Simulation summary

With DFT-PBEsol, we obtain for Ca6CBi2 (Fm-3m, #225) (temperature: 300) (remark: without scattering by electrons) a κL in the highest-conductivity direction (BTE, PBEsol, 300 K) of 2.36 W/mK, an average lattice thermal conductivity of the isotopically pure crystal at room temperature (BTE, PBEsol) of 2.38 W/mK, a κ_lat (a axis, 300 K, PBEsol BTE) of 2.36 W/mK, a BTE-calculated LTC parallel to the b axis at room temperature using the PBEsol functional of 2.36 W/mK and a κL along the c axis at room temperature from the phonon BTE with PBEsol of 2.36 W/mK.